When Mo3NiPt2 in Pmma is calculated with PBEsol, quasi-harmonic to first order, the PBEsol coefficient of linear thermal expansion (CLTE) at 300 K, averaged over the three axes is 7.0 ×10⁻⁶ K⁻¹, the average αL (PBEsol, 300–1000 K) is 7.4 ×10⁻⁶ K⁻¹, the PBEsol Grüneisen parameter γ at 300 K is 2.16 and the isochoric thermal pressure coefficient at 300 K calculated with the PBEsol functional is 6.02 MPa/K.